crystal  symmetry  case  method  remark  result
C₁₈H₁₄N₂O₃  P-1  -  HSE06  -  calculated bandgap energy 3.47 eV
WN(0001) [P-6m2] grown on Mg(0001) [P6₃/mmc]  -  -  r2SCAN+rVV10  -  ideal work of separation 4.04 J/m2; shortest nearest-neighbour distance across the interface 2.07 Å; work function of WN minus that of Mg 3.31 eV
HgNO₂ (mercurous nitrite)  P2₁/c  at 6 GPa  rVV10  without LO-TO splitting  ω_max(Γ) 1362 cm^-1
PtTi₂  I4/mmm  neutral interstitial oxygen atom (Oᵢ), 27-atom cell, from the pure elements  SOGGA  doubtful: it includes the strain energy of another functional's geometry  E_form -4.38 eV
Cs3Rb(O2)3  R-3c  -  r2SCAN+rVV10  the magnetic order is undecided  magnetic moment 0.20 μ_B/atom
NiSi₂(110) [Fm-3m] grown on Sr₂GeSe₄(010) [Ama2], coincidence cell 2  -  -  r2SCAN+rVV10  -  shortest nearest-neighbour distance across the interface 2.52 Å; interfacial dipole shift 0.965 eV
Zr₂Si (dizirconium silicide)  I4/mcm  dilute Cu impurity  r2SCAN  it replaces Si; with a chemical potential of -2.48 eV for the replaced atom  heat of solution with respect to the pure elemental solute -0.03 eV
GeIrTe  P2₁/c  -  HSE06+SOC  -  undoped electrical conductivity over relaxation time at 600 K 2.3e-05 ×10¹⁸ per Ω m s; undoped electrical conductivity over relaxation time at 900 K 0.0041 ×10¹⁸ per Ω m s
GeₓPb₁₋ₓTe (x = 0.943)  R3m  disordered solid solution  HSE06  -  band gap from the valence band maximum to the conduction band edge near k = (0.37, 0, 0.44) 1.04 eV; Eg to the CB edge at the BZ-boundary k-point (0, 0, 1.5) 1.07 eV
PtPd₂Ca₅  I4/mcm  -  r2SCAN  -  E_f -0.67 eV per atom
SnGaAu₄  Cmc2₁  -  r2SCAN  -  V/N 19.5 Å^3/atom
Co₅Y₂P₂  P4/mmm  +3% biaxial strain in the (001) plane  optB86b-vdW  -  average DOS within approximately ±0.2 eV of the Fermi level 0.719 states/eV per atom; near-EF spin polarization -29.60 %; largest atomic spin magnetic moment 0.413 μB
HPOF₂  Pbca  -  r2SCAN+rVV10 shifted to the HSE06 gap  -  optical absorption edge at 1 μm⁻¹ (direct transitions only) 9.14 eV; calculated absorption threshold measured from the band-gap energy 0.15 eV; optical absorption edge at 10 μm⁻¹ (direct transitions only) 9.27 eV; α_dir(589 nm) 0.00 per μm; ideal PCE at 0.5 μm absorber thickness (direct transitions only) 0.0 %
MnH₂P₂O₇ (manganese dihydrogen diphosphate)  C2/c  at 600 K  r2SCAN+U  -  percentage ratio of third-order to harmonic forces under classical thermal sampling 19
Ni₃BaP₃  Pm-3n  -  r2SCAN  -  electric field gradient Vzz at Ba 0.00 ×10²¹ V/m²; electric field gradient Vzz at Ni 2.22 ×10²¹ V/m²; EFG asymmetry (Ni) 0.00; magnitude of CQ(Ni) 8.71 MHz; highest pure quadrupole resonance frequency of nickel 4.36 MHz; electric field gradient Vzz at P 2.05 ×10²¹ V/m²
a-Ge₁₃Te₈₇  -  -  r2SCAN+rVV10  a learned potential made the glass; this method failed its lab check; its conductivities tend to be low  Allen–Feldman κ at 600 K 0.130 W m⁻¹ K⁻¹
IrRu₂ScC  P4/mmm  -  r2SCAN  -  ε′(633 nm) 21; imaginary relative permittivity (2nk) at 633 nm 18
GaAg₂Mg  P4/mmm  -  r2SCAN  -  unscreened intraband plasma energy 7.58 eV; smallest principal Drude plasma energy ħω_p 6.64 eV; ħω of the lowest plasmon 10.17 eV; −Re(ε)/Im(ε) at a wavelength of 633 nm 0.70; αs (opaque sample) 23 %; T_vis of a 10 nm film 23 %
PdK₂Se₂  Immm  -  r2SCAN+rVV10  -  incompressibility 34 GPa
A15 PtV₃  Pm-3n  +0.8% biaxial strain in the (001) plane  CHGNet 0.3.0 (machine-learned potential)  -  strain-induced change in total energy 1.305 meV/atom; average of the two in-plane principal stresses (tension taken as positive) 1.972 GPa
Ba4Sc3O10  I4/mmm  -  r2SCAN  -  plasma energy 1.56 eV; Fermi velocity vF (rms) 1.49 ×10⁵ m/s; bulk resistivity × electron mean free path 32.4 ×10⁻¹⁶ Ω m²; minimum plasma frequency 1.29 eV; plasma frequency along the direction where it is highest 1.68 eV; figure of merit ρλ along the optimal transport axis 28.3 ×10⁻¹⁶ Ω m²
RhK₂O₂F  P-3m1  -  HSE06  -  calculated bandgap energy 3.26 eV
NbRuIr2  P4/mmm  -  r2SCAN  -  G 186 GPa; Young modulus 467 GPa; Poisson coefficient 0.26; density ρ 16.3 g/cm³; bulk modulus under hydrostatic loading 323 GPa; universal anisotropy index A^U 0.68
V2RhGe  P21/m  -  r2SCAN  -  magnetic moment on the rhodium atom 0.08 μB